First-principles data

At the r²SCAN level, Sc4Ni5Al (P4/mmm) shows a resistivity times mean free path along worst axis of 17.1 ×10⁻¹⁶ Ω m².
At the r²SCAN level, CaIrSb2 (P4/nmm) shows a resistivity times mean free path along worst axis of 52.1 ×10⁻¹⁶ Ω m².
According to r²SCAN, Sc4Ag3Sn (P4/mmm) has a resistivity times mean free path along worst axis of 18.8 ×10⁻¹⁶ Ω m².
According to r²SCAN, CuSc6Se3S2 (C2/m) has a resistivity times mean free path along worst axis of 33.1 ×10⁻¹⁶ Ω m².
According to r²SCAN, Hf3In5 (Cmmm) has a resistivity times mean free path along worst axis of 21.2 ×10⁻¹⁶ Ω m².
At the r²SCAN level, VIr3 (Pmmn) shows a resistivity times mean free path along worst axis of 15.1 ×10⁻¹⁶ Ω m².
At the r²SCAN level, LaMgRh2Ga2 (P-3m1) shows a resistivity times mean free path along worst axis of 34.3 ×10⁻¹⁶ Ω m².
At the r²SCAN level, Mg2PdAu4 (I4/mmm) shows a resistivity times mean free path along worst axis of 19.6 ×10⁻¹⁶ Ω m².
According to r²SCAN, CaLaNi2Ge4 (Amm2) has a resistivity times mean free path along worst axis of 29.6 ×10⁻¹⁶ Ω m².
According to r²SCAN, Sr2Ag4ZnGa3 (P-4m2) has a resistivity times mean free path along worst axis of 20.0 ×10⁻¹⁶ Ω m².
According to r²SCAN, Sc2ZrRh (P4/mmm) has a resistivity times mean free path along worst axis of 19.8 ×10⁻¹⁶ Ω m².
At the r²SCAN level, Sc2RhAu (P4/mmm) shows a resistivity times mean free path along worst axis of 10.1 ×10⁻¹⁶ Ω m².
According to r2SCAN+rVV10, La6BiAs2S3 (C2/m) has a resistivity times mean free path along worst axis of 30.9 ×10⁻¹⁶ Ω m².
At the r²SCAN level, Pd3Au2Ga (Cmmm) shows a resistivity times mean free path along worst axis of 25.1 ×10⁻¹⁶ Ω m².
According to r²SCAN, Ga4Al3 (C2/m) has a resistivity times mean free path along worst axis of 8.43 ×10⁻¹⁶ Ω m².
At the r²SCAN level, SmPd2As2 (I4/mmm) shows a resistivity times mean free path along worst axis of 21.5 ×10⁻¹⁶ Ω m².
According to r²SCAN, Ba5Pt2 (C2/c) has a resistivity times mean free path along worst axis of 68.1 ×10⁻¹⁶ Ω m².
At the r²SCAN level, Cs2AlTe3O12 (R-3m) shows a resistivity times mean free path along worst axis of 127 ×10⁻¹⁶ Ω m² and a spin polarisation of current of -100 %.
According to r²SCAN, V2MoRh9 (R3m) has a resistivity times mean free path along worst axis of 13.7 ×10⁻¹⁶ Ω m².
According to r2SCAN+rVV10, BaScSe2 (R-3m) has a resistivity times mean free path along worst axis of 20.8 ×10⁻¹⁶ Ω m².
According to r²SCAN, Sr2Zn3Al (Cm) has a resistivity times mean free path along worst axis of 29.6 ×10⁻¹⁶ Ω m².
According to r²SCAN, LaRhAuSi2 (I-4m2) has a resistivity times mean free path along worst axis of 14.3 ×10⁻¹⁶ Ω m².
According to r²SCAN, Zr3Ti (Pmmn) has a resistivity times mean free path along worst axis of 18.6 ×10⁻¹⁶ Ω m².
According to r²SCAN, Ta4Nb4Ru (I4/mmm) has a resistivity times mean free path along worst axis of 12.0 ×10⁻¹⁶ Ω m².